tetragonal La₄Al₃O₁₀ (space group No. 139)
functional: r²SCAN+rVV10
shear elastic modulus: 115 GPa
elastic modulus: 290 GPa

Sc4SbS2 (space group Cmcm)
functional: r2SCAN
shear elastic modulus: 47.6 GPa
elastic modulus: 122 GPa
Poisson's ratio ν: 0.28
ρ: 4.25 g/cm3
bulk modulus: 91.3 GPa
elastic anisotropy (universal index): 0.53

trigonal ordered W₀.₅Mo₀.₅Se₁.₅S₀.₅ (space group No. 156)
functional: r²SCAN+rVV10
shear elastic modulus: 37.9 GPa
elastic modulus: 91.8 GPa
Poisson's ratio ν: 0.21
ρ: 7.60 g/cm3
bulk modulus: 39.6 GPa
elastic anisotropy (universal index): 4.6

tetragonal Ru₅ZnSi₄ (space group No. 123)
functional: r2SCAN
shear elastic modulus: 94 GPa
elastic modulus: 250 GPa